Calculated properties

[r2SCAN+U] MnSnGeO6 in P42nm, (110) surface, ending in 2 O over O: outward relaxation of surface O atoms relative to the slab center = 0.03 Å
[r2SCAN+rVV10] BiTeSe(001) surface in C2/m, monoclinic, outermost layer BiTe, subsurface Se: outward relaxation of surface Bi atoms relative to the slab center = -0.32 Å, outward relaxation of surface Te atoms relative to the slab center = -0.28 Å
[r²SCAN] Pr3NS3(100) surface in Pnma, orthorhombic, outermost layer S, subsurface Pr: outward relaxation of surface S atoms relative to the slab center = 0.07 Å
[r²SCAN] manganese aluminum(001) surface in Pmma, orthorhombic, outermost layer Al, subsurface 2 Mn: outward relaxation of surface Al atoms relative to the slab center = 0.10 Å
[r2SCAN+rVV10] C5H6O6U(011) surface in P2_1/c, monoclinic, outermost layer O, subsurface half a plane of O and H: outward relaxation of surface O atoms relative to the slab center = -0.10 Å
[r²SCAN] Co2CeGe2(001) surface in I4/mmm, tetragonal, outermost layer half a plane of Ce, subsurface Ge: outward relaxation of surface Ce atoms relative to the slab center = -0.37 Å
[r²SCAN] zhangpeishanite (barium fluoride chloride), (101) slab, outermost layer Cl, subsurface F: outward relaxation of surface Cl atoms relative to the slab center = -0.16 Å
[r2SCAN+U+rVV10] CoC8O4F4·4H2O(011) surface in P-1, triclinic, outermost layer F, subsurface H: outward relaxation of surface F atoms relative to the slab center = 0.03 Å